Computed values

α-Al₂O₃ (R3̄c, rhombohedral), silicon–zirconium defect pair (Si_Al–Zr_Al) by HSE06 (remark: some electrons of Si_Al–Zr_Al(-3) may be the host's own; some electrons of Si_Al(-2) may be the host's own) -> binding energy of the complex (Si_Al (q = -2) + Zr_Al (q = -1) -> (Si_Al–Zr_Al) (q = -3), energy released on pairing) 1.76 eV
wurtzite ZnO, aluminum–vacancy defect pair (Al_Zn–V_Zn) by r²SCAN -> binding energy of the complex (Al_Zn (q = +1) + V_Zn (q = 0) -> (Al_Zn–V_Zn) (q = +1), energy released on pairing) 0.41 eV, binding energy of the complex (Al_Zn (q = +1) + V_Zn (q = -1) -> (Al_Zn–V_Zn) (q = 0), energy released on pairing) 0.72 eV, binding energy of the complex (Al_Zn (q = +1) + V_Zn (q = -2) -> (Al_Zn–V_Zn) (q = -1), energy released on pairing) 1.09 eV
alpha-quartz SiO₂, sulfur–zirconium defect pair (S_O–Zr_Si) by PBE0 -> binding energy of the complex (S_O (q = +1) + Zr_Si (q = 0) -> (S_O–Zr_Si) (q = +1), energy released on pairing) 0.82 eV, binding energy of the complex (S_O (q = 0) + Zr_Si (q = 0) -> (S_O–Zr_Si) (q = 0), energy released on pairing) 0.14 eV, binding energy of the complex (S_O (q = 0) + Zr_Si (q = -1) -> (S_O–Zr_Si) (q = -1), energy released on pairing) 0.59 eV
diamond cubic Si, gold–phosphorus defect pair (Au_Si–P_Si) by HSE06 -> binding energy of the complex (p-type limit, EF = Ev, energy released on pairing) 0.36 eV, binding energy of the complex (EF = Ev + Eg/2, energy released on pairing) 0.83 eV, binding energy of the complex (n-type limit, EF = Ec, energy released on pairing) 1.27 eV, binding energy of the complex (neutral defects, energy released on pairing) 1.41 eV
wurtzite AlN (P6₃mc, hexagonal), boron–vacancy defect pair (B_Al–V_Al) by r²SCAN (remark: B_Al–v_Al can rearrange into a lower defect; v_Al can rearrange into a lower defect) -> binding energy of the complex (B_Al (q = 0) + V_Al (q = +1) -> (B_Al–V_Al) (q = +1), energy released on pairing) 0.58 eV, binding energy of the complex (B_Al (q = 0) + V_Al (q = 0) -> (B_Al–V_Al) (q = 0), energy released on pairing) 0.50 eV, binding energy of the complex (B_Al (q = 0) + V_Al (q = -1) -> (B_Al–V_Al) (q = -1), energy released on pairing) 0.51 eV, binding energy of the complex (B_Al (q = 0) + V_Al (q = -2) -> (B_Al–V_Al) (q = -2), energy released on pairing) 0.40 eV, binding energy of the complex (B_Al (q = 0) + V_Al (q = -3) -> (B_Al–V_Al) (q = -3), energy released on pairing) 0.34 eV
cubic Sc₂O₃, silicon–vacancy defect pair (Si_Sc–V_O) by r²SCAN -> binding energy of the complex (Si_Sc (q = +1) + V_O (q = +2) -> (Si_Sc–V_O) (q = +3), energy released on pairing) 0.65 eV, binding energy of the complex (Si_Sc (q = +1) + V_O (q = +1) -> (Si_Sc–V_O) (q = +2), energy released on pairing) 0.40 eV, binding energy of the complex (Si_Sc (q = +1) + V_O (q = 0) -> (Si_Sc–V_O) (q = +1), energy released on pairing) 0.51 eV, binding energy of the complex (Si_Sc (q = -1) + V_O (q = 0) -> (Si_Sc–V_O) (q = -1), energy released on pairing) 1.24 eV
CaF₂ (Fm3̄m, cubic), sodium–oxygen defect pair (Na_Ca–O_F) by r²SCAN (remark: the host may rearrange around Na_Ca–O_F(+1); the host may rearrange around O_F(+1)) -> binding energy of the complex (Na_Ca (q = 0) + O_F (q = +1) -> (Na_Ca–O_F) (q = +1), energy released on pairing) 1.37 eV
HfO₂ (Pca2₁, orthorhombic), lanthanum–yttrium defect pair (La_Hf–Y_Hf) by HSE06 (remark: the host may rearrange around La_Hf–Y_Hf(+1); the host may rearrange around La_Hf(+1)) -> binding energy of the complex (La_Hf (q = +1) + Y_Hf (q = 0) -> (La_Hf–Y_Hf) (q = +1), energy released on pairing) 0.71 eV
hexagonal La₂O₃, nitrogen–vacancy defect pair (N_O–V_La) by r²SCAN (remark: N_O(+4) may not be converged) -> binding energy of the complex (N_O (q = +4) + V_La (q = -3) -> (N_O–V_La) (q = +1), energy released on pairing) 3.65 eV
beta-Ga₂O₃ (C2/m, monoclinic), germanium–germanium defect pair (Ge_Ga–Ge_Ga) by HSE06 -> binding energy of the complex (Ge_Ga (q = +1) + Ge_Ga (q = +1) -> (Ge_Ga–Ge_Ga) (q = +2), energy released on pairing) -0.34 eV
monoclinic ZrO₂, gallium–gallium defect pair (Ga_Zr–Ga_Zr) by r²SCAN -> binding energy of the complex (Ga_Zr (q = 0) + Ga_Zr (q = 0) -> (Ga_Zr–Ga_Zr) (q = 0), energy released on pairing) 1.26 eV
C (Fd-3m), Mg on C's site next to S on C's site by r²SCAN -> binding energy of the complex (Mg_C (q = 0) + S_C (q = +2) -> (Mg_C–S_C) (q = +2), energy released on pairing) 2.45 eV, binding energy of the complex (Mg_C (q = -1) + S_C (q = +2) -> (Mg_C–S_C) (q = +1), energy released on pairing) 4.36 eV, binding energy of the complex (Mg_C (q = -1) + S_C (q = +1) -> (Mg_C–S_C) (q = 0), energy released on pairing) 5.50 eV, binding energy of the complex (Mg_C (q = -2) + S_C (q = 0) -> (Mg_C–S_C) (q = -2), energy released on pairing) 2.02 eV
zincblende ZnSe, vacancy–vacancy defect pair (V_Zn–V_Zn) by HSE06 (remark: v_Zn–v_Zn can rearrange into a lower defect) -> binding energy of the complex (V_Zn (q = -1) + V_Zn (q = -1) -> (V_Zn–V_Zn) (q = -2), energy released on pairing) 0.70 eV, binding energy of the complex (V_Zn (q = -2) + V_Zn (q = -1) -> (V_Zn–V_Zn) (q = -3), energy released on pairing) -0.17 eV, binding energy of the complex (V_Zn (q = -2) + V_Zn (q = -2) -> (V_Zn–V_Zn) (q = -4), energy released on pairing) -1.75 eV
4H-SiC (P63mc), Al on Si's site next to P on C's site by r²SCAN -> binding energy of the complex (Al_Si (q = -1) + P_C (q = +1) -> (Al_Si–P_C) (q = 0), energy released on pairing) 0.47 eV
rutile SnO2 (P42/mnm), In on Sn's site next to interstitial H by PBE0 -> binding energy of the complex (In_Sn (q = 0) + Hᵢ (q = +1) -> (In_Sn–Hᵢ) (q = +1), energy released on pairing) 0.35 eV, binding energy of the complex (In_Sn (q = -1) + Hᵢ (q = +1) -> (In_Sn–Hᵢ) (q = 0), energy released on pairing) 0.63 eV
ordered Hf₀.₅Zr₀.₅O₂ (Pc, monoclinic), scandium–titanium defect pair (Sc_Hf–Ti_Hf), an ordered alloy by r²SCAN (remark: the host may rearrange around Sc_Hf–Ti_Hf(+1)) -> binding energy of the complex (Sc_Hf (q = 0) + Ti_Hf (q = +1) -> (Sc_Hf–Ti_Hf) (q = +1), energy released on pairing) 0.05 eV
α-SnO (P4/nmm, tetragonal), indium–potassium defect pair (In_Sn–K_Sn) by HSE06 -> binding energy of the complex (p-type limit, EF = Ev, energy released on pairing) 0.14 eV, binding energy of the complex (EF = Ev + Eg/2, energy released on pairing) -0.13 eV, binding energy of the complex (n-type limit, EF = Ec, energy released on pairing) -0.13 eV, binding energy of the complex (neutral defects, energy released on pairing) 0.14 eV
MgO (Fm-3m), vacancy of O next to interstitial H by HSE06 (remark: the atom fills the vacancy) -> binding energy of the complex (EF = Ev + Eg/2, energy released on pairing) 3.48 eV, binding energy of the complex (n-type limit, EF = Ec, energy released on pairing) 0.60 eV, binding energy of the complex (neutral defects, energy released on pairing) 2.97 eV
2H-WSe2 (P63/mmc), interstitial H next to interstitial H by HSE06 -> binding energy of the complex (Hᵢ (q = +1) + Hᵢ (q = +1) -> (Hᵢ–Hᵢ) (q = +2), energy released on pairing) -0.35 eV, binding energy of the complex (Hᵢ (q = 0) + Hᵢ (q = 0) -> (Hᵢ–Hᵢ) (q = 0), energy released on pairing) 1.86 eV
zincblende GaP, magnesium–vacancy defect pair (Mg_Ga–V_Ga) by HSE06 (remark: Mg_Ga–v_Ga(-1) can rearrange into a lower defect; Mg_Ga–v_Ga can rearrange into a lower defect; v_Ga can rearrange into a lower defect) -> binding energy of the complex (Mg_Ga (q = -1) + V_Ga (q = 0) -> (Mg_Ga–V_Ga) (q = -1), energy released on pairing) 0.43 eV
InGaZnO₄ (P2/m, monoclinic), aluminum–nitrogen defect pair (Al_Ga–N_O), an ordered alloy by HSE06 -> binding energy of the complex (EF = Ev + Eg/2, energy released on pairing) -0.14 eV, binding energy of the complex (n-type limit, EF = Ec, energy released on pairing) -0.26 eV, binding energy of the complex (neutral defects, energy released on pairing) -0.14 eV
sinoite (Si₂N₂O), vacancy–hydrogen defect pair (V_Si–Hᵢ) by HSE06 (remark: the host may rearrange around v_Si–H_i(-1); the host may rearrange around v_Si(-2); v_Si can rearrange into a lower defect) -> binding energy of the complex (V_Si (q = -2) + Hᵢ (q = +1) -> (V_Si–Hᵢ) (q = -1), energy released on pairing) 3.52 eV
zincblende InP (F4̄3m, cubic), cadmium–sulfur defect pair (Cd_In–S_P) by HSE06 -> binding energy of the complex (Cd_In (q = -1) + S_P (q = +1) -> (Cd_In–S_P) (q = 0), energy released on pairing) 0.53 eV
HfSiO₄ (I4₁/amd, tetragonal), fluorine–hydrogen defect pair (F_O–Hᵢ) by HSE06 (remark: the host may rearrange around F_O–H_i(-2); the host may rearrange around F_O(-1)) -> binding energy of the complex (F_O (q = -1) + Hᵢ (q = -1) -> (F_O–Hᵢ) (q = -2), energy released on pairing) -0.36 eV
zincblende GaAs (F4̄3m, cubic), indium–zinc defect pair (In_Ga–Zn_Ga) by HSE06 -> binding energy of the complex (p-type limit, EF = Ev, energy released on pairing) 0.00 eV, binding energy of the complex (EF = Ev + Eg/2, energy released on pairing) 0.00 eV, binding energy of the complex (n-type limit, EF = Ec, energy released on pairing) 0.00 eV, binding energy of the complex (neutral defects, energy released on pairing) 0.00 eV
bixbyite In₂O₃ (Ia3̄, cubic), nitrogen–titanium defect pair (N_O–Ti_In) by HSE06 -> binding energy of the complex (EF = Ev + Eg/2, energy released on pairing) 0.48 eV, binding energy of the complex (n-type limit, EF = Ec, energy released on pairing) 0.53 eV, binding energy of the complex (neutral defects, energy released on pairing) 1.21 eV
zincblende CdTe, phosphorus–vacancy defect pair (P_Te–V_Cd) by HSE06 (remark: P_Te–v_Cd can rearrange into a lower defect) -> binding energy of the complex (n-type limit, EF = Ec, energy released on pairing) -1.06 eV
sphalerite (ZnS), sodium–hydrogen defect pair (Na_Zn–Hᵢ) by r²SCAN -> binding energy of the complex (Na_Zn (q = -1) + Hᵢ (q = +1) -> (Na_Zn–Hᵢ) (q = 0), energy released on pairing) 0.90 eV, binding energy of the complex (Na_Zn (q = -1) + Hᵢ (q = -1) -> (Na_Zn–Hᵢ) (q = -2), energy released on pairing) -0.25 eV
argutite (GeO₂), aluminum–gallium defect pair (Al_Ge–Ga_Ge) by HSE06 (remark: the host may rearrange around Al_Ge–Ga_Ge(+1)) -> binding energy of the complex (p-type limit, EF = Ev, energy released on pairing) 0.28 eV
rhombohedral LaAlO₃, hydrogen–hydrogen defect pair (Hᵢ–Hᵢ) by PBE0 -> binding energy of the complex (Hᵢ (q = +1) + Hᵢ (q = +1) -> (Hᵢ–Hᵢ) (q = +2), energy released on pairing) 0.06 eV, binding energy of the complex (Hᵢ (q = -1) + Hᵢ (q = +1) -> (Hᵢ–Hᵢ) (q = 0), energy released on pairing) 1.93 eV
sphalerite ZnTe, chlorine–chlorine defect pair (Cl_Te–Cl_Te) by HSE06 -> binding energy of the complex (p-type limit, EF = Ev, energy released on pairing) -0.22 eV, binding energy of the complex (EF = Ev + Eg/2, energy released on pairing) -0.22 eV
h-BN (P63/mmc), Al on B's site next to a vacancy of B by PBE0 (remark: Al_B–v_B(-2) has rearranged away from the named sites; v_B can rearrange into a lower defect) -> binding energy of the complex (Al_B (q = 0) + V_B (q = -2) -> (Al_B–V_B) (q = -2), energy released on pairing) 2.19 eV